With r2SCAN+U+rVV10, we obtain for TlCu2VO5 (P4mm, no. 99) a cell volume V (9 atoms) of 129.8 Å³.
Calculations on orthorhombic germanium telluride with HSEsol yield a volume of the conventional unit cell of 209.0 Å³ and a number of formula units Z of 4.
Calculations on Ba2ZrSi2O8 (P4bm, no. 100) with DFT-PBE yield a cell volume V of 411.8 Å³ and a number of atoms in the cell of 26.
With DFT-r2SCAN, we obtain for Li2Pt3S4 (Immm, no. 71) a unit-cell volume (Z = 2) of 308.0 Å³.
Calculations on La6Te4SO (C2/m) with MS-PBEl yield a unit cell volume (24 atoms) of 700.1 Å³.
With BEEF-vdW, we obtain for Cu2Al (Cmcm, no. 63) a volume of the conventional unit cell (12 atoms) of 155.8 Å³.
With DFT-r2SCAN, we obtain for CaSn2Se4F2 (R-3m, no. 166) a unit-cell volume (hexagonal axes) of 1252 Å³ and a number of atoms in the cell of 54.
Calculations on Nb3Mo3SnGe (R3, no. 146) with DFT-r2SCAN yield a volume of the conventional unit cell (hexagonal axes) of 401.3 Å³, a number of formula units Z of 3 and a volume per atom of 16.72 Å³.
With SevenNet-0 (machine-learned potential), we obtain for ZrSiO4 (zirconium silicate) (F-43m, no. 216) a unit cell volume of 575.8 Å³ and a number of formula units Z of 4.
With DFT-r2SCAN, we obtain for HfTiC2 (P4/mmm, no. 123) a cell volume of 45.58 Å³ and a number of formula units Z of 1.
Calculations on MnTe2 (manganese ditelluride) (P-3m1, no. 164) with r2SCAN+rVV10 yield a conventional cell volume of 78.90 Å³ and a number of formula units Z of 1.
Calculations on CaTiN2 (Pmmn, no. 59) with DFT-r2SCAN yield a volume of the unit cell of 107.4 Å³, a number of formula units Z of 2 and a volume per atom of 13.42 Å³.